DFT results

* Mo2SiAs (P-6m2): Meep, on r2SCAN dense-line contrast of the mask 96.4 %, mask-induced best-focus difference between two pitches 5.4 nm